First-principles data

r²SCAN predicts that SrPbBr2F2 (space group No. 99) has a mean electron effective mass of 0.44 electron masses.
GGA-PBEsol predicts that a neutral Cu interstitial in BaIrRhCu (space group R3m) (32-atom cell) has a largest shift of a host atom of 0.319 Å.
r²SCAN gives TaRuSi (space group No. 62) a states at Fermi level with spin-orbit coupling of 0.63 per eV per atom and a cohesive energy with spin-orbit coupling of 6.80 eV/atom.
r²SCAN predicts that LiYS2 (space group No. 166) has a mean on site force constant (Li) of 16 N/m, a mean on site force constant (Y) of 150 N/m and a mean on site force constant (S) of 102 N/m.
optB86b-vdW gives RbTlSnTeS2 (space group Pnma) a computed band gap of 0.85 eV.
r²SCAN gives VAsO4 (space group P21/c) (at 300 K) a lattice thermal conductivity of 1.6 W/(m K), an isotopically pure lattice thermal conductivity of 1.6 W/(m K), a lattice thermal conductivity in 100 nm grains of 1.5 W/(m K), a lattice thermal diffusivity of 0.61 mm²/s, an isochoric heat capacity of 2.57 MJ/(m³ K) and a heat capacity weighted anharmonic linewidth percent of frequency of 6.3.
r2SCAN with HSE06 band edges predicts that the point defect Sn_In in Cu3In2GaSe6 (space group No. 5) (2b position, fractional coordinates 0, 0.75, 0.5, optimal growth conditions for forming the defect) has a formation energy with Fermi level in mid gap of 0.23 eV.
rev-vdW-DF2 gives Cu2CdGeSe2Te2 (space group No. 5) a computed gap between filled and empty levels of 0.020 eV.